First-principles data

At the DFT-r2SCAN level, Ce(IO3)2F2 [Pna21] shows an electric field gradient Vzz at Ce of -13.1 ×10²¹ V/m² and an asymmetry parameter of the electric field gradient at Ce of 0.89.